Simulation summary

Within Boltzmann equation in r²SCAN, Sn2MoO6 (space group P42/mnm) is found to have a fractional contribution of intermode tunnelling to κph at T = 300 K from the phonon Boltzmann equation in r2SCAN of 3.64 % and a mean phonon Γ/ω (r2SCAN, 300 K) of 1.3 %.